Computed values

formula & space group & method & remark & result \\
\hline
PbCaSb$_{4}$O$_{12}$ & No. 162 & SevenNet-l3i5 (machine-learned potential) & - & cell volume 262.6 Å³; number of atoms in the cell 18; volume per atom 14.59 Å³ \\
Rb2NiPt2O6 & C2/m & r2SCAN+U & - & unit cell volume 320.5 Å³; number of atoms in the cell 22 \\
Cd$_{3}$HgSe$_{2}$Te$_{2}$ & No. 38 & DFT (r2SCAN) & - & volume of the conventional unit cell 514.1 Å³; number of formula units Z 2 \\
Mn$_{2}$RhAuSb$_{2}$ & No. 115 & LAK & - & volume of the conventional unit cell (6 atoms) 128.5 Å³ \\
Fe$_{2}$Cu$_{3}$Ge & No. 194 & SevenNet-0 (machine-learned potential) & - & volume of the unit cell (Z = 2) 150.5 Å³ \\
Ti & No. 225 & EAM (force field) & - & volume of the unit cell 71.69 Å³; number of atoms in the cell 4 \\
AlCoCuNi & No. 47 & hybrid DFT (HSE06) & doubtful & cell volume V (Z = 1) 47.95 Å³ \\
B2 MgRh & - & DFT (PBEsol) & - & conventional cell volume 29.30 Å³; number of atoms in the cell 2; volume per atom 14.65 Å³ \\
Nb2AsP & Pc & DFT (PBE) & - & unit cell volume 134.7 Å³; number of atoms in the cell 8; volume per atom 16.84 Å³ \\
In$_{4}$TeSe$_{2}$S & No. 42 & DFT (r2SCAN) & - & volume of the unit cell 931.1 Å³; number of atoms in the cell 32; volume per atom 29.10 Å³ \\
Rb$_{2}$NaHgF$_{6}$ & No. 225 & r2SCAN+SOC & - & unit cell volume 674.6 Å³; number of atoms in the cell 40 \\
HfSiC$_{2}$ & No. 160 & DFT (PBE) & - & unit cell volume (hexagonal axes, 12 atoms) 160.3 Å³; volume per atom 13.35 Å³ \\